DFT results

We ran DFT (LDA) on zinc-blende beryllium selenide (F-43m) and found that its unit-cell volume (8 atoms) is 131.2 Å³.
We ran DFT-PBEsol on monoclinic Al2Ge2O7 (C2/c) and found that its unit-cell volume is 514.7 Å³ and its number of formula units Z is 4.
When tetragonal AgTi3 (P4/nmm) is calculated with PET-OMAD-S (machine-learned potential), the unit-cell volume (8 atoms) is 132.9 Å³.
When tetragonal In2PdNi (P4/mmm) is calculated with PET-OMAD-S (machine-learned potential), the unit-cell volume (Z = 1) is 64.61 Å³ and the volume per atom is 16.15 Å³.
When AgAlO2 (P63/mmc) is calculated with LAK, the unit-cell volume is 91.03 Å³ and the number of formula units Z is 2.
When monoclinic PbTe3 (P2_1/m) is calculated with r²SCAN+rVV10, the unit-cell volume is 285.8 Å³, the number of atoms in the cell is 8 and the volume per atom is 35.72 Å³.
When monoclinic yttrium niobate is calculated with DFT-PBEsol, the unit-cell volume is 289.9 Å³ and the number of atoms in the cell is 24.
We ran DFT (r2SCAN) on tetragonal TaAgBa2O5 (I4/mmm) and found that its unit-cell volume is 1151 Å³ and its number of formula units Z is 8.
When monoclinic scandium aluminate (Cm) is calculated with MACE-MPA-0 (machine-learned potential), the unit-cell volume (Z = 4) is 228.5 Å³.
When Hf2ZrSe4Te2 (P-3m1) is calculated with r²SCAN+D3(BJ), the unit-cell volume is 243.8 Å³ and the number of atoms in the cell is 9.
When rhombohedral GaNiGe (R-3m) is calculated with DFT (r2SCAN), the unit-cell volume (hexagonal axes, 18 atoms) is 267.5 Å³.
When rhombohedral Mo3W4 (R-3m) is calculated with PET-MAD-S 1.6 (machine-learned potential), the unit-cell volume (hexagonal axes) is 333.2 Å³ and the number of formula units Z is 3.
When cubic SnPt (Pm-3m) is calculated with DFT-PBEsol, the unit-cell volume is 36.85 Å³ and the number of atoms in the cell is 2.
When Ho2Hg (Pnma) is calculated with rev-vdW-DF2, the unit-cell volume is 316.6 Å³, the number of atoms in the cell is 12 and the volume per atom is 26.38 Å³.
When orthorhombic HgPb2Se3 (Immm) is calculated with MACE-MPA-0 (machine-learned potential), the unit-cell volume (Z = 2) is 337.7 Å³.
When tetragonal Th3Nd2O9 (I-4m2) is calculated with DFT (r2SCAN), the unit-cell volume (28 atoms) is 441.3 Å³.